DFT results

| Compound | Symmetry | System | observed | Method | Remark | Result |
|---|---|---|---|---|---|---|
| monoclinic Cr3Se4 | C2/m, No. 12 | - | density = 5.818 g/cm³ (monoclinic, NiAs-related, X-ray density, X-ray diffraction) | r²SCAN+rVV10 | - | calculated density 5.68 g/cm3; energy above the convex hull of competing phases -19 meV/atom; atomisation energy per atom 3.98 eV per atom; density of states at the Fermi level 0.26 per eV per atom |
| melt-quenched amorphous As37Te63 (at.%) | - | - | - | r²SCAN with HSE06's shift | a learned potential made the glass; this method failed a lab check: Tauc gap, between like materials | calculated Tauc gap 0.625 eV |
| SrMnRhGe2 | - | (100) film, about 8 Å thick, with Fe for the outermost Mn | - | HSE06 hybrid DFT | doubtful | work function φ 3.66 eV |
| RbNaSO4 | P21/m, No. 11 | - | - | r2SCAN meta-GGA | - | average Bader charge of Rb 0.90 e; average Bader charge of Na 0.90 e; average Bader charge of S 4.04 e; average Bader charge of O -1.46 e |
| K2Tl3InBr6 | C2, No. 5 | biaxially strained by +0.5% in the (001) plane | - | r2SCAN meta-GGA | - | distance from bromine to the furthest atom in its first coordination sphere 3.379 Å; relative change in the (001) interplanar spacing -0.720 % |
| Na5TcO4F2 | Amm2, No. 38 | - | - | r2SCAN meta-GGA | - | calculated energy gap 1.64 eV |
| SrCaO4 | C2/m, No. 12 | - | - | DFT (PBEsol) | - | average electron effective mass 0.73 m₀ |
| CaZn | Cmcm, No. 63 | (010) surface, Ca termination above Zn | - | r2SCAN meta-GGA | - | specific surface energy 0.51 J/m² |